{"formula": "CsBa₂NpI₈", "sg": "P2/m", "xc": "r2SCAN+U", "hull distance [meV atom⁻¹]": 73, "mass density [g/cm^3]": 4.23}
{"formula": "NaSn2MoF8", "sg": "P-1", "xc": "r2SCAN+U", "hull distance [meV atom⁻¹]": 42, "mass density [g/cm^3]": 4.25, "formation energy with SOC [eV atom⁻¹]": -2.615}
{"formula": "Ni5O6", "sg": "C2/m", "xc": "r2SCAN+U", "hull distance [meV atom⁻¹]": 55, "mass density [g/cm^3]": 6.12}
{"formula": "Hf₂TiPd₄Sb₄", "sg": "I4̄2m", "xc": "r2SCAN meta-GGA", "hull distance [meV atom⁻¹]": 4, "cohesive energy Ec [eV atom⁻¹]": 4.72, "mass density [g/cm^3]": 8.99, "formation energy with SOC [eV atom⁻¹]": -0.713}
{"formula": "GaAl₂N₃", "sg": "Cm", "xc": "r2SCAN meta-GGA", "hull distance [meV atom⁻¹]": 6, "cohesive energy Ec [eV atom⁻¹]": 5.36, "mass density [g/cm^3]": 4.27}
{"formula": "Rb₃LiMn₂Cl₈", "sg": "P3̄m1", "xc": "r2SCAN+U+rVV10", "hull distance [meV atom⁻¹]": 61, "mass density [g/cm^3]": 2.76}
{"formula": "YAg₂ScO₄", "sg": "P3̄m1", "xc": "r2SCAN meta-GGA", "hull distance [meV atom⁻¹]": 41, "cohesive energy Ec [eV atom⁻¹]": 5.61, "mass density [g/cm^3]": 5.67}
{"formula": "C₁₂H₁₆Br₂CuN₂O₃", "sg": "P1̄", "xc": "r2SCAN+rVV10", "hull distance [meV atom⁻¹]": 206, "cohesive energy Ec [eV atom⁻¹]": 4.59, "mass density [g/cm^3]": 2.00}
{"formula": "K₂MgCoF₆", "sg": "P4/mmm", "xc": "r2SCAN+U", "hull distance [meV atom⁻¹]": 2, "mass density [g/cm^3]": 3.51}
{"formula": "Sr₃In₂(PO₄)₄", "sg": "P2₁/c", "xc": "r2SCAN meta-GGA", "hull distance [meV atom⁻¹]": 0.0, "cohesive energy Ec [eV atom⁻¹]": 5.50, "mass density [g/cm^3]": 4.28}
{"formula": "C₁₀H₂F₄", "sg": "P2₁/c", "xc": "r2SCAN+rVV10", "hull distance [meV atom⁻¹]": 579, "cohesive energy Ec [eV atom⁻¹]": 5.49, "mass density [g/cm^3]": 1.76}
{"formula": "C18H18Cl2F4N2Pd", "sg": "P-1", "xc": "r2SCAN+rVV10", "hull distance [meV atom⁻¹]": 235, "cohesive energy Ec [eV atom⁻¹]": 4.77, "mass density [g/cm^3]": 1.85}
{"formula": "MgScGaS4", "sg": "Pnma", "xc": "r2SCAN meta-GGA", "hull distance [meV atom⁻¹]": 0.0, "cohesive energy Ec [eV atom⁻¹]": 4.49, "mass density [g/cm^3]": 3.04}
{"formula": "C3H9AsN6O4", "sg": "P-1", "xc": "r2SCAN+rVV10", "hull distance [meV atom⁻¹]": 53, "cohesive energy Ec [eV atom⁻¹]": 4.37, "mass density [g/cm^3]": 2.07}
{"formula": "Cs₂CaZn₂S₄", "sg": "C2/m", "xc": "r2SCAN+rVV10", "hull distance [meV atom⁻¹]": 9, "cohesive energy Ec [eV atom⁻¹]": 3.66, "mass density [g/cm^3]": 4.00}
{"formula": "C₂H₆N₂S", "sg": "P1̄", "xc": "r2SCAN+rVV10", "hull distance [meV atom⁻¹]": 81, "cohesive energy Ec [eV atom⁻¹]": 4.04, "mass density [g/cm^3]": 1.42}